Simulation summary

We ran r²SCAN with HSE06 band edges on Ni_i in rhombohedral BTO (R3m) (at the allowed chemical potentials that minimize its formation energy) (remark: further charges may be stable) and found that its charge-state 0 formation energy (EF at the VB maximum) is 4.83 eV. We ran r²SCAN with HSE06 band edges on Pm_Ag in monoclinic Ag2SiSe3 (P2_1/c) (4e position (0.27, 0.54, 0.76), grown under conditions most conducive to this defect) (remark: further charges may be stable) and found that its charge-state +2 formation energy (EF at the VB maximum) is 0.00 eV, its charge-state +1 formation energy (EF at the VB maximum) is 1.50 eV and its charge-state 0 formation energy (EF at the VB maximum) is 2.85 eV. When Va_In in orthorhombic In2Se3 (indium(III) selenide) (Imm2) (at the allowed chemical potentials that minimize its formation energy) is calculated with r²SCAN+rVV10 with HSE06 band edges, the charge-state -1 formation energy (EF at the VB maximum) is 1.96 eV, the charge-state -2 formation energy (EF at the VB maximum) is 3.13 eV and the charge-state -3 formation energy (EF at the VB maximum) is 4.44 eV. When Ti on Si's site in 8H-SiC (P63mc) (site 2b at 1/3 2/3 0.38, in the growth that favours it most) is calculated with r²SCAN with HSE06 band edges, the charge-state 0 formation energy (EF at the VB maximum) is 2.34 eV and the charge-state -1 formation energy (EF at the VB maximum) is 5.32 eV. When Ba_Rb in monoclinic Ag4Rb2S3 (C2/m) (most favourable growth environment for this defect, position 4i, (x, y, z) = (0.31, 0, 0.16)) is calculated with r²SCAN with HSE06 band edges, the charge-state +1 formation energy (EF at the VB maximum) is 0.17 eV and the charge-state 0 formation energy (EF at the VB maximum) is 1.08 eV. When N_O in orthorhombic Nb2Ba2O7 (Cmc2_1) (at (0, 0.15, 0.98) on Wyckoff site 4a, growth optimized to form this defect) is calculated with r²SCAN with HSE06 band edges, the charge-state 0 formation energy (EF at the VB maximum) is 2.50 eV and the charge-state -1 formation energy (EF at the VB maximum) is 4.41 eV. We ran r²SCAN with HSE06 band edges on Cl on O's site in CaTi2O5 (Pbam) (site 4f at 0 0.5 0.29, in the growth that favours it most) (remark: further charges may be stable) and found that its charge-state +1 formation energy (EF at the VB maximum) is -1.94 eV. We ran r²SCAN with HSE06 band edges on Bi_Ag in rhombohedral AgBiS2 (silver bismuth sulfide) (R-3m) (at the allowed chemical potentials that minimize its formation energy) (remark: further charges may be stable) and found that its charge-state +2 formation energy (EF at the VB maximum) is -0.73 eV, its charge-state +1 formation energy (EF at the VB maximum) is 0.37 eV and its charge-state 0 formation energy (EF at the VB maximum) is 1.47 eV. When Va_Bi in orthorhombic Bi2CaBa2 (Cmc2_1) (at (0, 0.18, 0.74) on Wyckoff site 4a, growth optimized to form this defect) is calculated with r²SCAN+rVV10 with HSE06 band edges, the charge-state +3 formation energy (EF at the VB maximum) is 0.38 eV, the charge-state +2 formation energy (EF at the VB maximum) is 0.09 eV, the charge-state +1 formation energy (EF at the VB maximum) is 0.62 eV, the charge-state 0 formation energy (EF at the VB maximum) is 1.79 eV and the charge-state -1 formation energy (EF at the VB maximum) is 3.80 eV. We ran r²SCAN with HSE06 band edges on Va_O in LiNbO3-type zinc metagermanate (at the allowed chemical potentials that minimize its formation energy) (remark: further charges may be stable) and found that its charge-state +2 formation energy (EF at the VB maximum) is -3.54 eV, its charge-state +1 formation energy (EF at the VB maximum) is -0.69 eV and its charge-state 0 formation energy (EF at the VB maximum) is 1.93 eV. We ran r²SCAN with HSE06 band edges on I on O's site in Ra2B5O9I (Pnn2) (site 4c at 0.06 0.28 0.42, in the growth that favours it most) and found that its charge-state +1 formation energy (EF at the VB maximum) is 0.01 eV, its charge-state 0 formation energy (EF at the VB maximum) is 3.96 eV and its charge-state -1 formation energy (EF at the VB maximum) is 8.57 eV. When Si vacancy in BaSi7N10 (Pc) (site 2a at 0.42 0.03 0.34, in the growth that favours it most) is calculated with r²SCAN with HSE06 band edges (remark: further charges may be stable), the charge-state -2 formation energy (EF at the VB maximum) is 12.01 eV, the charge-state -3 formation energy (EF at the VB maximum) is 14.39 eV and the charge-state -4 formation energy (EF at the VB maximum) is 17.83 eV. When N on S's site in AgMg2InS4 (I-42m) (in the growth that favours it most) is calculated with r²SCAN with HSE06 band edges, the charge-state +2 formation energy (EF at the VB maximum) is 3.63 eV, the charge-state 0 formation energy (EF at the VB maximum) is 3.71 eV and the charge-state -1 formation energy (EF at the VB maximum) is 4.82 eV. When Va_Pb in marrite (PbAgAsS3) (at the allowed chemical potentials that minimize its formation energy) is calculated with r²SCAN with HSE06 band edges (remark: further charges may be stable), the charge-state +2 formation energy (EF at the VB maximum) is 0.07 eV, the charge-state 0 formation energy (EF at the VB maximum) is 1.20 eV and the charge-state -2 formation energy (EF at the VB maximum) is 2.17 eV. We ran r²SCAN with HSE06 band edges on F_O in triclinic Zr3La4O12 (P1) (at (0.66, 0.49, 0.18) on Wyckoff site 1a, growth optimized to form this defect) and found that its charge-state +1 formation energy (EF at the VB maximum) is -3.92 eV, its charge-state 0 formation energy (EF at the VB maximum) is 0.60 eV and its charge-state -1 formation energy (EF at the VB maximum) is 5.92 eV. When F on Se's site in CsYCdSe3 (Cmcm) (site 8f at 0 0.38 0.54, in the growth that favours it most) is calculated with r²SCAN+rVV10 with HSE06 band edges (remark: further charges may be stable), the charge-state +1 formation energy (EF at the VB maximum) is -0.07 eV, the charge-state 0 formation energy (EF at the VB maximum) is 1.94 eV and the charge-state -1 formation energy (EF at the VB maximum) is 3.89 eV.